Simulation summary

DFT (r2SCAN) run on LaMnGa₄ (Cmcm) finished: conventional cell volume (Z = 4) = 465.4 Å³
rVV10 run on Zr₃STe₅ (P3m1) finished: conventional cell volume (9 atoms) = 269.8 Å³
r2SCAN+rVV10 run on C₂₄H₂₂N₈O₈Zn (P-1) finished: conventional cell volume (63 atoms) = 587.8 Å³
rev-vdW-DF2 run on HfTaSe4 (P-3m1) finished: conventional cell volume (6 atoms) = 139.3 Å³, volume per atom = 23.22 Å³
DFT (r2SCAN) run on Sr₂AgO₃ (Immm) finished: conventional cell volume (12 atoms) = 187.9 Å³
r2SCAN+rVV10 run on BaZn₂SnBi (P4/nmm) finished: conventional cell volume = 265.6 Å³, number of formula units Z = 2
DFT (r2SCAN) run on ReAsTe (Pmn2₁) finished: conventional cell volume (6 atoms) = 120.4 Å³, volume per atom = 20.06 Å³
DFT-PBE run on InAl₅Sb₆ (Cm) finished: conventional cell volume = 748.2 Å³, number of formula units Z = 2, volume per atom = 31.18 Å³
DFT-PBEsol run on Cd₄Hg₂Se₄TeS (Cm) finished: conventional cell volume = 688.5 Å³, number of atoms in the cell = 24
DFT (r2SCAN) run on Tl2HgSnTe4 (I-42m) finished: conventional cell volume = 542.6 Å³, number of formula units Z = 2
DFT-PBEsol run on Ni₅Si (C2/m) finished: conventional cell volume (12 atoms) = 124.3 Å³
DFT (r2SCAN) run on TiGa₃Si₂ (Pmma) finished: conventional cell volume (Z = 12) = 1227 Å³
r2SCAN+U+rVV10 run on NiC₄O₄·6H₂O (P2₁/c) finished: conventional cell volume = 450.4 Å³, number of formula units Z = 2
DFT-PBEsol run on La₃CuTiS₇ (P6₃) finished: conventional cell volume (24 atoms) = 528.7 Å³, volume per atom = 22.03 Å³
DFT (r2SCAN) run on Y₃BeI₃ (P-31m) finished: conventional cell volume = 480.1 Å³, number of atoms in the cell = 14
DFT (LDA) run on VMoSi₄ (Cmme) finished: conventional cell volume (24 atoms) = 304.4 Å³
DFT (r2SCAN) run on SrTi2H6 (Cm) finished: conventional cell volume = 1457 Å³, number of formula units Z = 16
HSE12s run on CaSc2Ni3 (P4/mmm) finished: conventional cell volume (6 atoms) = 103.2 Å³
r2SCAN+D3(BJ)-ATM run on Zr₂NbMoS₈ (Imm2) finished: conventional cell volume (Z = 2) = 499.1 Å³
DFT-PBEsol run on SiO₂ (I-42d) finished: conventional cell volume (Z = 4) = 182.2 Å³
rVV10 run on BeZnI₃Br (P1) finished: conventional cell volume (6 atoms) = 205.6 Å³, volume per atom = 34.26 Å³
DFT (r2SCAN) run on HgZnSe2 (P63mc) finished: conventional cell volume = 208.1 Å³, number of formula units Z = 2
PBE+D3(BJ) run on BiAlPAs (P3m1) finished: conventional cell volume = 107.7 Å³, number of formula units Z = 1
DFT-PBE run on MgCu₄O₅ (R-3m) finished: conventional cell volume (hexagonal axes) = 288.3 Å³, number of formula units Z = 3
r2SCAN+D3(BJ) run on MgHg₅Se₄Te₂ (P31m) finished: conventional cell volume (12 atoms) = 364.6 Å³, volume per atom = 30.38 Å³
PET-OMat-S (machine-learned potential) run on SnSi₂CGe₂ (Cm) finished: conventional cell volume (24 atoms) = 471.2 Å³, volume per atom = 19.63 Å³
DFT-PBEsol run on NbMoWCrN₂ (P4mm) finished: conventional cell volume (6 atoms) = 69.87 Å³, volume per atom = 11.64 Å³
r2SCAN+rVV10 run on K₂TlRhBr₆ (R-3) finished: conventional cell volume (hexagonal axes, 30 atoms) = 957.0 Å³
MACE-MPA-0 (machine-learned potential) run on CsGaTe₂ (C2/c) finished: conventional cell volume = 708.7 Å³, number of formula units Z = 4
hybrid DFT (HSE06) run on In₂GaPSb₂ (Cm) finished: conventional cell volume (Z = 2) = 354.6 Å³
DFT-PBE run on Lu₃ScOs₈ (P3m1) finished: conventional cell volume (12 atoms) = 206.9 Å³, volume per atom = 17.24 Å³
rev-vdW-DF2 run on HfZrV2N4 (P3m1) finished: conventional cell volume = 101.2 Å³, number of formula units Z = 1